First-principles data

Compound & Symmetry & Functional & Result \\
\hline
CaCuGa2 & R-3m, No. 166 & DFT-r2SCAN & volume of the conventional unit cell (hexagonal axes) 239.4 Å³; number of formula units Z 3; volume per atom 19.95 Å³ \\
Ti3Sn & Cmcm & DFT-r2SCAN & volume of the conventional unit cell 284.9 Å³; number of formula units Z 4; volume per atom 17.80 Å³ \\